Computed values

At the HSE06+D3 level, CuPbAsO4 in P-1 shows a theoretical energy band gap of 3.35 eV.
At the PET-MAD-S 1.6 (machine-learned potential) level, In2Al2As3P in R3m shows a minimum optical phonon frequency ω_min at the Γ point (imaginary modes negative) of 45.12 1/cm.
At the optB86b-vdW level, Y2LaCaTe4 in Imma (Imma atomic arrangement with 46% mixed pairs) (remark: doubtful: it includes the strain energy of another functional's geometry) shows a ΔE relative to the P2/m configuration of -0.025 meV atom⁻¹.
At the r2SCAN level, Al6PtPd2 in I4/mcm shows a G-modulus of 26 GPa and a Young's modulus of 73 GPa.
At the HSE06 level, Y2SeO6 in I-42m shows a theoretical energy band gap of 5.71 eV.
According to r2SCAN+rVV10, Tl2CsBr8 in C2/m has a Fermi-level DOS including spin-orbit effects of 0.26 per eV per atom.
At the r2SCAN level, Pd3Zn2Al2 in R-3m shows a ΔEf of -0.65 eV per atom.
At the r2SCAN level, a (100)-oriented η-Al2NiTi3O surface (top layer a half layer of Ti, then Ti) shows a work function of 3.50 eV.
According to r2SCAN, VCa5O6 in C2/m (uniaxial strain ∥ [010]: +1%) (remark: not the ground state) has a magnetic moment of 0.25 μB per atom.
According to r2SCAN+U, Mn2CeRaO5 in P4/mmm has a Re εr at 633 nm wavelength of 4.0 and an absorptive part ε2 of the complex permittivity for 633 nm light of 0.37.
According to r2SCAN+rVV10, Mg2Sn(111) covered by TiAlN2(001) [rock salt (100)] has a shortest nearest-neighbor distance across the interface of 2.24 Å and an interface dipole of -1.37 eV.
According to DD-RSH-CAM, H at an interstitial site in SnZnF6 in R-3 has a charge-state transition level (1+/1-) referenced to the VBM of 8.85 eV and a charge-state transition level (1+/1-) under the CBM of 1.90 eV.
At the r2SCAN+rVV10 level, ZnCu2BaSe3 in P4_2/mmc shows a ΔEf of -0.84 eV per atom.
According to r2SCAN, VZn3Ga3 in R-3m has a stiffness coefficient c11 of 218 GPa, a stiffness coefficient c12 of 66.8 GPa, a stiffness coefficient c13 of 49.8 GPa, a stiffness coefficient c33 of 185 GPa, a stiffness coefficient c44 of 51.9 GPa and a stiffness coefficient c14 of 11.8 GPa.
At the HSE06 level, GaUF6 in Fm-3m shows a theoretical energy band gap of 3.52 eV.
At the r2SCAN level, TiRhAu in Cmcm shows a color coordinate L* of 80, a redness (a*) of 0.00, a colour coordinate b* of 2 and a metric chroma C*ab of 2.